monoclinic Pd3PtGe4 (space group Pm) was studied in r²SCAN, where its E above hull equals 0.0 meV per atom, its atomization energy per atom equals 4.63 eV per atom, its D(E_F) equals 0.26 per eV per atom, its band value of the electronic specific heat coefficient equals 4.96 mJ/(mol K²), its ρ equals 10.3 g/cm^3 and its spin-orbit-corrected formation energy per atom equals -0.431 eV per atom.
Within r²SCAN, monoclinic Cu2PdSe3 (space group C2/m) is found to have an E above hull of 72 meV per atom, an atomization energy per atom of 3.44 eV per atom, a D(E_F) of 0.69 per eV per atom, a band value of the electronic specific heat coefficient of 9.78 mJ/(mol K²) and a ρ of 6.75 g/cm^3.
Within r2SCAN+rVV10, Ba2Au (space group P-3m1) is found to have an E above hull of 19 meV per atom, an atomization energy per atom of 3.26 eV per atom, a D(E_F) of 0.83 per eV per atom, a band value of the electronic specific heat coefficient of 5.88 mJ/(mol K²), a ρ of 5.34 g/cm^3 and a spin-orbit-corrected formation energy per atom of -0.504 eV per atom.
Within r2SCAN+rVV10, Cs2RhSe2 (space group Immm) is found to have an E above hull of 41 meV per atom, an atomization energy per atom of 3.49 eV per atom, a D(E_F) of 0.19 per eV per atom, a band value of the electronic specific heat coefficient of 2.20 mJ/(mol K²) and a ρ of 5.55 g/cm^3.
Within r²SCAN, tetragonal SrAu8Zn4 (space group I4/mmm) is found to have an E above hull of 0.0 meV per atom, an atomization energy per atom of 3.06 eV per atom, a D(E_F) of 0.29 per eV per atom, a band value of the electronic specific heat coefficient of 9.0 mJ/(mol K²), a ρ of 13.84 g/cm^3 and a spin-orbit-corrected formation energy per atom of -0.360 eV per atom.
Within r²SCAN, hexagonal Hf6GaP2 (space group P-62m) is found to have an E above hull of 79 meV per atom, an atomization energy per atom of 6.14 eV per atom, a D(E_F) of 0.22 per eV per atom, a band value of the electronic specific heat coefficient of 4.77 mJ/(mol K²), a ρ of 12.02 g/cm^3 and a spin-orbit-corrected formation energy per atom of -0.835 eV per atom.
cubic BiPdF6 (space group Fm-3m) was studied in r²SCAN, where its E above hull equals 95 meV per atom, its atomization energy per atom equals 3.41 eV per atom, its D(E_F) equals 0.21 per eV per atom, its band value of the electronic specific heat coefficient equals 4.00 mJ/(mol K²), its ρ equals 4.65 g/cm^3 and its spin-orbit-corrected formation energy per atom equals -1.880 eV per atom.
Within r²SCAN, trigonal TiTa4Nb (space group P-3m1) is found to have an E above hull of 40 meV per atom, an atomization energy per atom of 7.12 eV per atom, a D(E_F) of 1.35 per eV per atom, a band value of the electronic specific heat coefficient of 19.14 mJ/(mol K²), a ρ of 13.38 g/cm^3 and a spin-orbit-corrected formation energy per atom of 0.029 eV per atom.
cubic Ga7Al (space group Fm-3m) was studied in r²SCAN, where its E above hull equals 140 meV per atom, its atomization energy per atom equals 2.79 eV per atom, its D(E_F) equals 0.42 per eV per atom, its band value of the electronic specific heat coefficient equals 7.84 mJ/(mol K²) and its ρ equals 6.10 g/cm^3.
monoclinic Ca4Cu2Zn3 (space group C2/m) was studied in r²SCAN, where its E above hull equals 43 meV per atom, its atomization energy per atom equals 2.45 eV per atom, its D(E_F) equals 0.51 per eV per atom, its band value of the electronic specific heat coefficient equals 10.71 mJ/(mol K²) and its ρ equals 3.81 g/cm^3.
Within r²SCAN, orthorhombic Mg8Ag2In (space group Imm2) is found to have an E above hull of 34 meV per atom, an atomization energy per atom of 2.08 eV per atom, a D(E_F) of 0.30 per eV per atom, a band value of the electronic specific heat coefficient of 7.9 mJ/(mol K²) and a ρ of 3.76 g/cm^3.
cubic AuZnAl (space group F-43m) was studied in r²SCAN, where its E above hull equals 36 meV per atom, its atomization energy per atom equals 3.14 eV per atom, its D(E_F) equals 0.33 per eV per atom, its band value of the electronic specific heat coefficient equals 2.34 mJ/(mol K²), its ρ equals 8.85 g/cm^3 and its spin-orbit-corrected formation energy per atom equals -0.341 eV per atom.
Within r²SCAN, Lu3Ni8Al (space group P63/mmc) is found to have an E above hull of 13 meV per atom, an atomization energy per atom of 4.95 eV per atom, a D(E_F) of 0.72 per eV per atom, a band value of the electronic specific heat coefficient of 20.4 mJ/(mol K²) and a ρ of 10.17 g/cm^3.
tetragonal ScZr2Rh (space group I4/mmm) was studied in r²SCAN, where its E above hull equals 96 meV per atom, its atomization energy per atom equals 5.65 eV per atom, its D(E_F) equals 1.17 per eV per atom, its band value of the electronic specific heat coefficient equals 11.00 mJ/(mol K²) and its ρ equals 6.80 g/cm^3.
TlCuTeS3 (space group Cmcm) was studied in r²SCAN, where its E above hull equals 76 meV per atom, its atomization energy per atom equals 3.02 eV per atom, its D(E_F) equals 0.30 per eV per atom, its band value of the electronic specific heat coefficient equals 4.26 mJ/(mol K²), its ρ equals 5.99 g/cm^3 and its spin-orbit-corrected formation energy per atom equals -0.134 eV per atom.
orthorhombic Ti2MoSi6 (space group C222) was studied in r²SCAN, where its E above hull equals 12 meV per atom, its atomization energy per atom equals 5.29 eV per atom, its D(E_F) equals 0.26 per eV per atom, its band value of the electronic specific heat coefficient equals 5.58 mJ/(mol K²) and its ρ equals 4.85 g/cm^3.